DFT results

We ran GGA-PBEsol on Al2CuTa (P4/mmm) and found that its cell volume is 58.30 Å³ and its number of atoms in the cell is 4.
When TiTaSb (I4/mmm) is calculated with r²SCAN, the cell volume (Z = 4) is 234.5 Å³.
When GaNi3 (P63/mmc) is calculated with r²SCAN, the conventional cell volume (Z = 2) is 88.72 Å³.
When OsAc4Br4 (C2/c) is calculated with r²SCAN, the volume of the unit cell is 1368 Å³ and the number of formula units Z is 4.
We ran r²SCAN on CuBiBaTe2Se (Cmc21) and found that its volume of the unit cell (Z = 4) is 741.3 Å³.
We ran MACE-MPA-0 (machine-learned potential) on TlYGe (Cmcm) and found that its cell volume (Z = 4) is 297.2 Å³ and its volume per atom is 24.76 Å³.
We ran AM05 on MoNb (Pm-3m) and found that its volume of the unit cell is 32.65 Å³, its number of formula units Z is 1 and its volume per atom is 16.32 Å³.
When Ga3In5N8 (C222) is calculated with PET-OMat-S (machine-learned potential), the cell volume V is 380.9 Å³ and the number of formula units Z is 2.
When In2MgSiN4 (I-42m) is calculated with r²SCAN, the cell volume V (16 atoms) is 207.0 Å³.
We ran r2SCAN+rVV10 on SbSe3 (C2) and found that its unit cell volume (Z = 4) is 414.6 Å³ and its volume per atom is 25.91 Å³.
We ran r²SCAN on La2Sc2As2O (I4/mmm) and found that its conventional cell volume (14 atoms) is 297.1 Å³.
We ran r²SCAN on TiRb2F6 (P-3m1) and found that its conventional cell volume is 143.4 Å³ and its number of formula units Z is 1.
When ZnSrNF (P4/nmm) is calculated with r2SCAN+rVV10, the volume of the conventional unit cell is 112.0 Å³, the number of formula units Z is 2 and the volume per atom is 14.00 Å³.
When AlIn2NSb2 (P3m1) is calculated with GGA-PBEsol, the volume of the unit cell is 153.6 Å³ and the number of formula units Z is 1.
We ran LAK on hexagonal diamond Si (P63/mmc) and found that its conventional cell volume (4 atoms) is 81.52 Å³.
We ran GGA-PBE on GdCs3I2Cl4 (C2/c) and found that its unit cell volume is 1982 Å³, its number of atoms in the cell is 40 and its volume per atom is 49.54 Å³.